Simulation summary

At the r²SCAN level, YMgAg (P-62m) shows a plasma frequency along the a axis of 3.3 eV and a ħω_p,c of 4.8 eV.
At the optB88-vdW level, NbVPd2 (P4/mmm) shows a formation energy per atom of -0.26 eV/atom.